## Cd₃Si₁₃P₁₂Cl₁₀ (P3̄)
r²SCAN+rVV10 results
cell volume V (76 atoms): 1708 Å³
volume per atom: 22.48 Å³